Q: What does r²SCAN+rVV10 give for CaGe2O5(10-1) covered by PdTe(0001)?
A: The shortest distance across is 2.12 Å and the interface dipole is -1.87 eV.

Q: What does r²SCAN+rVV10 give for Fm-3m DyH2(111) on F-43m CdSe(110)?
A: The shortest distance across is 2.24 Å and the interface dipole is -1.39 eV.

Task: estimate the r²SCAN+rVV10 result for SrTiN2(001) covered by Co2MnSi(110).
Answer: shortest distance across 1.97 Å and interface dipole 2.64 eV

Task: estimate the r²SCAN+rVV10 result for WS2(0001) covered by NbSi2(0001).
Answer: shortest distance across 2.70 Å and interface dipole -0.311 eV